First-principles data

LaAl2Ge2 (P-3m1) by PBEsol => density of states within about 0.2 eV of the Fermi level 0.371 states/eV per atom, Drude plasma energy (mean over directions) 4.375 eV, Drude plasma energy (in the basal plane) 5.154 eV, Drude plasma energy (along c) 2.074 eV, resistivity times mean free path, ρλ (mean over directions) 17.87 10⁻¹⁶ Ω m², resistivity times mean free path, ρλ (in the basal plane) 13.24 10⁻¹⁶ Ω m²